CdIn$_2$GeAs$_4$ (space group I-42m) by DFT-r2SCAN -> E$_{form}$ -0.26 eV atom⁻¹
LaMn$_2$SiC (space group Cmcm) by DFT-r2SCAN -> E$_{form}$ -0.40 eV atom⁻¹
Ag(NO3)2 (space group P21/c) by r²SCAN+rVV10 -> E$_{form}$ -0.30 eV atom⁻¹
Zr$_2$NiRh$_5$ (space group Pbam) by DFT-r2SCAN -> E$_{form}$ -0.69 eV atom⁻¹
La5SiTe4 (space group I4/m) by r²SCAN+rVV10 -> E$_{form}$ -1.69 eV atom⁻¹
MnPuCl$_6$ (space group C2/m) by r²SCAN+U+rVV10 -> E$_{form}$ -1.87 eV atom⁻¹
Np$_2$Pu$_3$NbN$_6$ (space group C2/m) by DFT-r2SCAN -> E$_{form}$ -1.55 eV atom⁻¹
Y$_2$PtAg (space group Fm-3m) by DFT-PBEsol -> E$_{form}$ -0.77 eV atom⁻¹
Am$_4$Pd$_3$Cu (space group Pmm2) by DFT-r2SCAN -> E$_{form}$ -0.53 eV atom⁻¹
ScPd$_5$ (space group P-62m) by DFT-r2SCAN -> E$_{form}$ -0.59 eV atom⁻¹
C$_{13}$H$_9$Cu$_2$IN$_4$ (space group P2$_1$/m) by r²SCAN+rVV10 -> E$_{form}$ 0.04 eV atom⁻¹
Re$_8$CuAl$_5$ (space group P4/mmm) by DFT-r2SCAN -> E$_{form}$ -0.30 eV atom⁻¹
Cu$_4$S$_3$O (space group I-42m) by DFT-PBEsol -> E$_{form}$ -0.22 eV atom⁻¹
Pd$_2$AlGa (space group P4/mmm) by PET-OMat-S (machine-learned potential) -> E$_{form}$ -0.70 eV atom⁻¹
Rb$_2$CuNiCl$_6$ (space group I4/mmm) by r²SCAN+U -> E$_{form}$ -1.43 eV atom⁻¹
Ag2MgF8 (space group P21/c) by DFT-r2SCAN -> E$_{form}$ -1.89 eV atom⁻¹